First-principles data

Within hybrid DFT (HSE06), a Mn substitutional on Si (Mn_Si) in a-Hf16.67Si16.67O66.67 (at.%) (remark: this method missed its lab check; a learned potential made the glass) is found to have a SD of vertical charge transition level from E_VBM across defect sites (q: +1 → 0) of 0.34 eV, a SD of vertical charge transition level from E_VBM across defect sites (q: 0 → -1) of 0.44 eV, a SD of vertical charge transition level from E_VBM across defect sites (q: -1 → 0) of 0.53 eV, a SD of vertical charge transition level from E_VBM across defect sites (q: -1 → -2) of 0.78 eV and a SD of vertical charge transition level from E_VBM across defect sites (q: -2 → -1) of 0.57 eV.
A Bi substitutional on La (Bi_La) in a-La20Al20O60 (at.%) was studied in hybrid DFT (HSE06) (remark: this method missed its lab check; a learned potential made the glass; only 3 of 6 sites gave a value; often inside a band), where its SD of vertical charge transition level from E_VBM across defect sites (q: 0 → -1) equals 0.05 eV.
Within hybrid DFT (HSE06), a Ce substitutional on Al (Ce_Al) in a-Al25Hf12.5O62.5 (at.%) (remark: this method missed its lab check; a learned potential made the glass) is found to have a SD of vertical charge transition level from E_VBM across defect sites (q: +1 → 0) of 0.29 eV and a SD of vertical charge transition level from E_VBM across defect sites (q: 0 → +1) of 0.37 eV.
Within hybrid DFT (HSE06), a Sn substitutional on Si (Sn_Si) in a-La18.18Si18.18O63.64 (at.%) (remark: this method missed its lab check; a learned potential made the glass; only 3 of 6 sites gave a value) is found to have a SD of vertical charge transition level from E_VBM across defect sites (q: +1 → 0) of 0.56 eV.
Within hybrid DFT (HSE06), the Li interstitial (Li_i) in a-Zr18.18Al18.18O63.64 (at.%) (remark: this method missed its lab check; a learned potential made the glass; only 2 of 6 sites gave a value) is found to have a SD of vertical charge transition level from E_VBM across defect sites (q: 0 → +1) of 0.02 eV.